DFT results

Compound  Symmetry  Case  Functional  Remark  Result
BaSrMgSn  F-43m  -  DFT-r2SCAN  -  lightness in the CIE L*a*b* color space 80; CIE 1976 a* coordinate -3; color parameter b* -8; C*_ab 8
monoclinic Bi2O3(10-1)/chalcopyrite CaGeN2(001) stack  -  -  r²SCAN+rVV10 with HSE06 band edges  -  valence band lineup (Bi2O3 measured from CaGeN2) -0.934 eV; conduction band lineup (Bi2O3 measured from CaGeN2) -1.88 eV
HfTiAs2  P63mc  -  DFT-r2SCAN  -  imaginary part of the interband dielectric function at 3 eV 13; imaginary part of the interband dielectric function at 5 eV 9.8
Ba3Ga4O9  P-1  -  DFT-r2SCAN  -  calculated density 5.17 g/cm³; formation energy ΔE_cp relative to the most competing phases -19 meV per atom; E_coh per atom 5.22 eV atom⁻¹
Zr6NbAl5  P2/m, No. 10  -  DFT-r2SCAN  -  ħω_p 2.36 eV; RMS Fermi velocity 2.44 ×10⁵ m/s; interconnect figure of merit ρλ 23.1 ×10⁻¹⁶ Ω m²; smallest principal plasma frequency 2.20 eV; highest plasma frequency ω_p in any direction 2.45 eV; resistivity–mean free path product along the best axis 21.0 ×10⁻¹⁶ Ω m²
LaFeAl3  Pm-3m  -  DFT-PBEsol  -  formation energy per atom -0.43 eV atom⁻¹
FrPu2F8  C2/m, No. 12  -  DFT-HSE06  -  calculated bandgap 0.00 eV
TaCr2SiC4  P3m1, No. 156  external pressure of 4.5 GPa  DFT-PBEsol  without LO-TO splitting  maximum zone-center phonon frequency (no LO-TO splitting) 763 1/cm
InP(110)/ZrSi2 interface  -  -  DFT-r2SCAN  -  specific interface energy γ_i 0.70 J m-2
CuPtPS2  Cmc2_1, No. 36  300 K  DFT-r2SCAN  -  phonon thermal conductivity along the a axis 23 W/(m·K); phonon thermal conductivity along b 7.0 W/(m·K); lattice thermal conductivity along [001] 16 W/(m·K)
InTi3N3  P63/mmc  -  DFT-r2SCAN  -  formation energy per atom -1.37 eV atom⁻¹
Y2CoGeO6  P21/c  at 600 K  r²SCAN+U  -  phonon frequency below which 50% of the heat is carried 74 1/cm; phonon frequency below which 90% of the heat is carried 235 1/cm